compound & symmetry & method & remark & result \\
\hline
CaMoSbO₆ & C2/c, No. 15 & r²SCAN+U & - & vibrational entropy (50 K) 12.6 J/(mol K); vibrational entropy (100 K) 44.1 J/(mol K); vibrational entropy (200 K) 111.6 J/(mol K); vibrational entropy (298 K) 171.9 J/(mol K); vibrational entropy (600 K) 305.1 J/(mol K); vibrational entropy (1000 K) 414.0 J/(mol K) \\
SnN₂Se₂ & C2/m, No. 12 & r²SCAN+rVV10 & - & isochoric heat capacity (50 K) 57.5 J/(mol K); isochoric heat capacity (100 K) 91.0 J/(mol K); isochoric heat capacity (200 K) 108.5 J/(mol K); isochoric heat capacity (298 K) 113.0 J/(mol K); isochoric heat capacity (600 K) 116.5 J/(mol K); isochoric heat capacity (1000 K) 119.5 J/(mol K) \\
V₆W₅Mo & Immm, No. 71 & PBEsol+DMFT & - & electronic heat capacity coefficient γ 24.83 mJ/(mol K²) \\
Hf3Pd4Si4 & Immm & DFT (r2SCAN) & - & energy above hull 41 meV/atom; cohesive energy 5.78 eV/atom; states at Fermi level 0.18 per eV per atom; unenhanced Sommerfeld coefficient 4.7 mJ/(mol K²); density 10.22 g/cm³; formation energy with spin-orbit coupling -0.850 eV/atom \\
Sc₂Pt₂Zn₃ & C2/m, No. 12 & DFT (r2SCAN) & - & energy above hull 32 meV/atom; cohesive energy 4.25 eV/atom; states at Fermi level 0.49 per eV per atom; unenhanced Sommerfeld coefficient 8.12 mJ/(mol K²); density 9.51 g/cm³; formation energy with spin-orbit coupling -0.839 eV/atom \\
FeCoIrZn & F-43m & DFT (r2SCAN) & - & energy above hull 54 meV/atom; cohesive energy 4.67 eV/atom; states at Fermi level 0.59 per eV per atom; unenhanced Sommerfeld coefficient 5.60 mJ/(mol K²); density 12.26 g/cm³; formation energy with spin-orbit coupling -0.169 eV/atom \\
La8Co3Zn2 & P2/m & DFT (r2SCAN) & - & energy above hull 117 meV/atom; cohesive energy 3.77 eV/atom; states at Fermi level 0.67 per eV per atom; unenhanced Sommerfeld coefficient 20.7 mJ/(mol K²); density 6.18 g/cm³ \\
Co₅Ni₃ & I-4m2, No. 119 & PBEsol+DMFT & - & electronic heat capacity coefficient γ 152.16 mJ/(mol K²) \\
Y₇In₃N₂ & I4/mmm, No. 139 & r²SCAN, harmonic, at constant volume & - & harmonic heat capacity at 298 K by r2SCAN 278 J/(mol K) \\
Zr₂VRh₅ & Pbam, No. 55 & DFT (r2SCAN) & - & energy above hull 0.0 meV/atom; cohesive energy 6.15 eV/atom; states at Fermi level 0.54 per eV per atom; unenhanced Sommerfeld coefficient 10.16 mJ/(mol K²); density 10.06 g/cm³ \\
Ba₂HfTiO₆ & Fm-3m, No. 225 & r²SCAN, harmonic, at constant volume & - & harmonic heat capacity at 298 K by r2SCAN 205 J/(mol K) \\
amorphous Si52La25Zr23 oxynitride with 12% N & - & r²SCAN+rVV10 & a learned potential made the glass & vibrational entropy at 300 K 2.12 k_B per atom; zero-point energy 84.3 meV/atom \\